Computed values

- α-Al$_{2}$O$_{3}$, $\mathrm{Cl_{O}}$–$\mathrm{Si_{Al}}$ center: HSE06 (remark: some electrons of Si_Al(-2) may be the host's own) binding energy (positive if they attract) (Cl_O(+1) + Si_Al(-2) → Cl_O–Si_Al(-1)) 2.01 eV